Calculated properties

Compound  Space group  Case  Theory  Remark  Result
Y2Zr5O13  P1  -  the RPA on formation and cohesion (on r2SCAN's orbitals)  -  cohesive energy in the random-phase approximation 7.28 eV/atom
Ba4CoOs2O12  R-3m  -  r2SCAN+U  -  density of states at the Fermi level 0.28 per eV per atom
AgCuHgGeSe4  Ama2  -  HSE06  doubtful: it includes the strain energy of another functional's geometry  formation enthalpy -0.22 eV/atom
Mg2CdSe3  Cc  cobalt replacing magnesium, lattice site 4a (0 0.08 0), growth environment most favourable for its incorporation  r2SCAN+rVV10 with HSE06 band edges  -  energy of defect formation with the Fermi level at the gap centre 0.23 eV